Simulation summary

Task: estimate the DFT (r2SCAN) result for CmSeCl (Pnma).
Answer: net moment 0.00 μB per formula unit